Computed values

Formula	Symmetry	Theory	Electron λ$_{mfp}$(300 K) [nm]
Ti$_{3}$GeC	Cmcm, orthorhombic	phonons alone in PBEsol, at 300 K	5.1